* monolayer GeS on Re(0001): r2SCAN+rVV10 (remark: the sheet didn't stay whole) unrelaxed work of adhesion 2.509 J/m2, out-of-plane spacing between the 2D layer and the electrode 2.226 Å, contact work function 5.045 eV, vacuum-level shift ΔE_vac upon sheet adsorption -0.900 eV
* Au(111)/1L GeSe contact: r2SCAN+rVV10 unrelaxed work of adhesion 0.933 J/m2, out-of-plane spacing between the 2D layer and the electrode 2.74 Å, contact work function 5.27 eV, vacuum-level shift ΔE_vac upon sheet adsorption -0.626 eV
* Mo(110)/1L MoSi₂N₄ contact: r2SCAN+rVV10 unrelaxed work of adhesion 0.857 J/m2, out-of-plane spacing between the 2D layer and the electrode 2.41 Å, contact work function 4.86 eV, vacuum-level shift ΔE_vac upon sheet adsorption -1.41 eV
* PtTe₂/1L MoSi₂N₄ contact: r2SCAN+rVV10 unrelaxed work of adhesion 0.274 J/m2, out-of-plane spacing between the 2D layer and the electrode 3.538 Å, contact work function 4.419 eV, vacuum-level shift ΔE_vac upon sheet adsorption -0.177 eV
* PtTe/1L WS₂ contact: r2SCAN+rVV10 unrelaxed work of adhesion 0.326 J/m2, out-of-plane spacing between the 2D layer and the electrode 3.414 Å, contact work function 4.783 eV, vacuum-level shift ΔE_vac upon sheet adsorption 0.071 eV